Simulation summary

compound  space group  case  functional  Seebeck coefficient at 900 K (doping 1e+18 per cm³) [μV/K]  Seebeck coefficient at 900 K (doping 1e+19 per cm³) [μV/K]  Seebeck coefficient at 900 K (doping 1e+20 per cm³) [μV/K]  Seebeck coefficient at 900 K (doping 1e+21 per cm³) [μV/K]
tetragonal MgAs₂  I4₁22  positive charge carriers (holes)  r²SCAN + spin-orbit coupling  584  390  218  134